* sodium hexachlorohafnate (Na2HfCl6) (R-3, #148): r2SCAN+rVV10 vibrational entropy S<sub>vib</sub> at T = 50 K 46.8 J/(mol K), vibrational entropy S<sub>vib</sub> at T = 100 K 120.6 J/(mol K), vibrational entropy S<sub>vib</sub> at T = 200 K 240.3 J/(mol K), vibrational entropy S<sub>vib</sub> at T = 298 K 322.2 J/(mol K), vibrational entropy S<sub>vib</sub> at T = 600 K 473.4 J/(mol K), vibrational entropy S<sub>vib</sub> at T = 1000 K 587.7 J/(mol K)